GGA-PBE gives Ni6TaZr6B8 in P6/m, no. 175 a total spin moment per formula unit of 0.00 μB.
WC predicts that Fe3V in Pm-3m, no. 221 (remark: doubtful; another spin order may be lower) has a total spin moment per formula unit of 3.56 μB.
r2SCAN meta-GGA gives NaIO3 in R3c a total spin moment per formula unit of 0.00 μB.
r2SCAN meta-GGA predicts that VSnMgO3F3 in Pca21, no. 29 (remark: the magnetic order is undecided) has a total spin moment per formula unit of 2.00 μB.
r2SCAN+rVV10 gives Mn3As2O8 in P-1, no. 2 (remark: not the ground state) a total spin moment per formula unit of 15.00 μB.
r2SCAN meta-GGA gives NiSc3Si3 in Pnma, no. 62 (remark: the magnetic order is undecided) a total spin moment per formula unit of 0.26 μB.
r2SCAN meta-GGA predicts that Mo3C2 in Cmcm, no. 63 has a total spin moment per formula unit of 0.00 μB.
r2SCAN meta-GGA predicts that PtTiTe4 in P2/m, no. 10 has a total spin moment per formula unit of 0.27 μB.
r2SCAN meta-GGA predicts that SnIn3Au2 in Pn-3m, no. 224 has a total spin moment per formula unit of 0.00 μB.
optB88-vdW+SOC predicts that Sr4CoCuAg2N2 in I4/mmm (remark: another spin order may be lower) has a total spin moment per formula unit of 1.18 μB.
GGA-PBE gives Cs2PrSbSe in C2/m (remark: 4f moments left out) a total spin moment per formula unit of 0.00 μB.
r2SCAN meta-GGA predicts that PtCo7 in Fm-3m, no. 225 has a total spin moment per formula unit of 13.81 μB.